Calculated properties

YMg2Rh2 (space group P4/mbm) by r2SCAN → real part of the dielectric function at 633 nm 2.0, ε_2 at 633 nm 23
BaIn4Sn3 (space group P4/mmm, tetragonal) by r2SCAN → real part of the dielectric function at 633 nm 0.61, ε_2 at 633 nm 20
Sc3HfRu4 (space group R-3m, rhombohedral) by r2SCAN → real part of the dielectric function at 633 nm 8.7, ε_2 at 633 nm 11
La6RuIr (space group R-3, rhombohedral) by r2SCAN → real part of the dielectric function at 633 nm -4.3, ε_2 at 633 nm 18
ScNbSnC (space group P63mc, hexagonal) by r2SCAN → real part of the dielectric function at 633 nm 7.3, ε_2 at 633 nm 21
Zr10Ga3Sb3 (space group P-62m, hexagonal) by r2SCAN → real part of the dielectric function at 633 nm 3.7, ε_2 at 633 nm 22
Mg5Pt4Sn (space group P4/mmm, tetragonal) by r2SCAN → real part of the dielectric function at 633 nm -18, ε_2 at 633 nm 19
BaSrAu4 (space group Immm, orthorhombic) by r2SCAN → real part of the dielectric function at 633 nm -0.05, ε_2 at 633 nm 14
LaMgRh4 (space group F-43m, cubic) by r2SCAN → real part of the dielectric function at 633 nm -9.3, ε_2 at 633 nm 20
SrTaRuAs2 (space group I-4m2, tetragonal) by r2SCAN → real part of the dielectric function at 633 nm 6.3, ε_2 at 633 nm 10
TbNiZn (space group P-62m) by r2SCAN → real part of the dielectric function at 633 nm -3.8, ε_2 at 633 nm 18
Hf6Sn2As (space group P-62m, hexagonal) by r2SCAN → real part of the dielectric function at 633 nm 4.3, ε_2 at 633 nm 24